Computed values

1. CsHg3Bi intermetallic (space group No. 107), (1 1 2) face: r²SCAN+rVV10 surface energy 0.33 J/m2
2. AcCmZr2O7 (space group No. 74): r2SCAN energy above hull 3 meV/atom, cohesive energy 7.22 eV/atom, density 8.00 g/cm³, net moment 0.00 μB per formula unit, formation energy with spin-orbit coupling -3.705 eV/atom
3. I4/mmm MoSi2(101) on Imma SiB3(010): r²SCAN+rVV10 with HSE06 band edges (remark: this method failed a lab check: a barrier's change between two metals on one substrate) electron barrier 0.754 eV, hole barrier 1.44 eV
4. sulvanite-type Cu3NbSe4: revTPSS formation energy -0.43 eV/atom